Computed values

Compound  Symmetry  Case  Method  Result
Zr5C4O  No. 166  -  r²SCAN  bulk elastic modulus 219 GPa
Ti3Zn2O8  No. 186  -  r²SCAN  bulk elastic modulus 164 GPa
CrAuS2  No. 166  -  r²SCAN  average phonon frequency of the Au atoms 73 cm-1; average phonon frequency of the Cr atoms 246 cm-1; average phonon frequency of the S atoms 304 cm-1
HgGeTe  No. 156  -  r2SCAN+rVV10  elastic shear modulus 13.3 GPa; tensile modulus 33.6 GPa; Poisson's ratio σ 0.27; ρ 8.21 g/cm^3; bulk modulus B 23.9 GPa; A^U 3.7
ZnGaAsS  R3m  holes  r2SCAN+SOC  thermoelectric power (TEP) at room temperature with doping of 1e+18 per cubic centimetre 371 μV/K; thermoelectric power (TEP) at room temperature with doping of 1e+19 per cubic centimetre 192 μV/K; thermoelectric power (TEP) at room temperature with doping of 1e+20 per cubic centimetre 90 μV/K; thermoelectric power (TEP) at room temperature with doping of 1e+21 per cubic centimetre 34 μV/K
AgAl(SeO4)2  P-3  -  r²SCAN  zz component of the Se electric-field-gradient tensor in its principal axis system -8.22 ×10²¹ V/m²; EFG asymmetry (Se) 0.00
HfY2LaO  No. 123  -  r²SCAN  average volume per atom 23.6 Å3/atom
InZnRhNi  No. 47  -  r²SCAN  density of states at the Fermi energy 0.25 per eV per atom
VZn2O4  No. 91  -  HSE06  theoretical band-gap energy 2.76 eV
VZrO4  No. 7  -  TASK  magnetic moment 0.17 Bohr magnetons per atom
Sr4EuCl10  I4/mmm  -  r2SCAN+rVV10  site-resolved magnetic moment (Eu) 6.90 μ_B
Ir2HfGa  P4/mmm  -  r²SCAN  absolute value of the nuclear quadrupole coupling constant of gallium 10.2 MHz; frequency of the uppermost Ga NQR line 5.10 MHz
C8H24MnN2Se10Sn4  I-4  -  r2SCAN+rVV10  Néel point 0.72 K; mean-field ordering temperature 2.1 K; Curie–Weiss temperature -6.0 K; magnon band width 0.42 meV
C16H32CoN6O14  No. 2  -  r2SCAN+rVV10  magnetization 0.059 T
Al5Be20Ni2Mn3  No. 5  wavelength: 633, thickness: 10  r²SCAN  CIE b* 2; CIELAB chroma C*_ab 2; solar absorptance of a flat surface 49 %; luminous transmittance in daylight (10 nm film) 23 %; width of the spectral range with hyperbolic behavior 0.00 eV; polarised reflectance contrast ΔR at 633 nm 3 points
GdHSe  No. 187  -  r²SCAN  energy above the convex hull 0.0 meV atom⁻¹; cohesive energy of the solid 4.60 eV/atom; ρ 7.63 g/cm^3
half-Heusler ZrPdGe  F-43m  -  r²SCAN  ΔH_f -0.86 eV/atom
AgMgLa(11-21) surface  No. 189  half a plane of Ag termination above half a plane of Mg and 2 Ag  r²SCAN  work function φ 3.34 eV
BiTlRbCs  No. 44  -  r2SCAN+rVV10  ρ × λ (worst axis) 868 ×10⁻¹⁶ Ω m²
WTi7N8  No. 225  -  r²SCAN  density of states at the Fermi level with spin-orbit coupling 0.41 per eV per atom; spin-orbit-corrected cohesive energy E_coh 6.61 eV/atom
MoInO3  No. 161  start: HSE06  G₀W₀@HSE06  QP energy gap E_g from HSE06-based G0W0 1.70 eV; G0W0/HSE06 lowest spin-allowed direct bandgap 1.87 eV; spin splitting of the conduction band edge (HSE06+G0W0) 0.24 eV; energy separation between spin-up and spin-down valence band maxima from one-shot GW on HSE06 3.15 eV
ZnMg4O5  No. 12  electrons  r2SCAN+SOC  thermoelectric power (TEP) at 900 K with doping of 1e+18 per cubic centimetre -504 μV/K; thermoelectric power (TEP) at 900 K with doping of 1e+19 per cubic centimetre -308 μV/K; thermoelectric power (TEP) at 900 K with doping of 1e+20 per cubic centimetre -132 μV/K
Sc2Se3  R-3  holes  HSE06+SOC  thermoelectric power (TEP) at room temperature with doping of 1e+18 per cubic centimetre 408 μV/K; thermoelectric power (TEP) at room temperature with doping of 1e+19 per cubic centimetre 225 μV/K; thermoelectric power (TEP) at room temperature with doping of 1e+20 per cubic centimetre 94 μV/K; thermoelectric power (TEP) at room temperature with doping of 1e+21 per cubic centimetre 28 μV/K
Ga3Li  No. 65  -  PBEsol  ρ 5.422 g/cm^3; average nearest-neighbor distance 2.783 Å; cell length a 5.566 Å; b-axis lattice constant 8.272 Å; cell parameter along the c axis 2.876 Å; Li-site bond length averaged over the 12 nearest neighbours 2.861 Å